tetragonal MoNb₅Sb₂ (space group P-4m2) | r²SCAN | volume of the conventional unit cell: 144.2 Å³ | number of formula units Z: 1
Ni3Sn-type CdMg₃ | MACE-MPA-0 (machine-learned potential) | cell volume: 175.2 Å³ | number of formula units Z: 2
Zr4AgAl3 (space group Pmmm) | LDA | volume of the conventional unit cell (8 atoms): 146.9 Å³
orthorhombic NiCoAs (space group Amm2) | r²SCAN | unit cell volume: 219.6 Å³ | number of atoms in the cell: 18
orthorhombic NiFe₃Si₈ (space group Pmmm) | PBEsol | unit-cell volume (12 atoms): 152.8 Å³ | volume per atom: 12.73 Å³
rhombohedral Bi₄Y₅NaK₂Se₂ (space group R-3m) | r²SCAN+rVV10 | unit cell volume (hexagonal axes): 1446 Å³ | number of formula units Z: 3
rhombohedral Bi₃AsSe₆ (space group R3m) | LDA | volume of the unit cell (hexagonal axes): 772.4 Å³ | number of formula units Z: 3
cubic In₂PrLi (space group Fm-3m) | r²SCAN+rVV10 | volume of the unit cell: 399.7 Å³ | number of formula units Z: 4 | volume per atom: 24.98 Å³